DFT results

| formula | symmetry | functional | result |
|---|---|---|---|
| Cd5Ru6P | Immm, No. 71 | DFT-PBEsol | volume of the conventional unit cell (Z = 2) 375.0 Å³ |
| Ta2Re2S5Te3 | P3m1 | r2SCAN+D3(BJ) | volume of the conventional unit cell (12 atoms) 248.1 Å³ |
| InSbSe3 | P3m1, No. 156 | DFT (LDA) | volume of the conventional unit cell (Z = 1) 128.0 Å³ |
| K4Li2Pr4Bi5 | P-3m1 | DFT (r2SCAN) | cell volume V 622.6 Å³; number of formula units Z 1 |
| C6H5ON2Cl | P21/c, No. 14 | HSE06+D3 | unit cell volume (60 atoms) 655.8 Å³; volume per atom 10.93 Å³ |
| ideal beta-cristobalite germanium dioxide | Fd-3m, No. 227 | DFT-PBEsol | conventional cell volume (24 atoms) 500.4 Å³ |
| NbV2TiO8 | Cmmm, No. 65 | SevenNet-0 (machine-learned potential) | cell volume 264.5 Å³; number of atoms in the cell 24; volume per atom 11.02 Å³ |
| Mo2MgCuN3 | P3m1, No. 156 | DFT (r2SCAN) | cell volume V (77 atoms) 791.6 Å³ |
| Tl2V3Ba3 | P63/mmc, No. 194 | DFT-PBE | unit cell volume (16 atoms) 512.0 Å³ |
| ordered W0.5Mo2.5Pt | P-4m2, No. 115 | DFT-PBEsol | cell volume V (8 atoms) 122.1 Å³ |
| HgCu5 | P-62m | DFT-PBEsol | cell volume V 76.79 Å³; number of formula units Z 1 |
| MnRbCl4 | R-3, No. 148 | hybrid DFT (HSE06) | unit-cell volume (hexagonal axes, 54 atoms) 1612 Å³ |
| Y2CuAl | Fm-3m | MS0 | unit-cell volume (Z = 4) 363.1 Å³ |
| Rh4Mn | I4/m, No. 87 | DFT (r2SCAN) | unit cell volume 137.3 Å³; number of formula units Z 2; volume per atom 13.73 Å³ |
| ZnCd5S3Se3 | P3m1, No. 156 | DFT-PBEsol | unit-cell volume 306.3 Å³; number of atoms in the cell 12 |
| FeRhCo2 | I-4m2 | PET-OMat-S (machine-learned potential) | unit-cell volume 96.74 Å³; number of atoms in the cell 8; volume per atom 12.09 Å³ |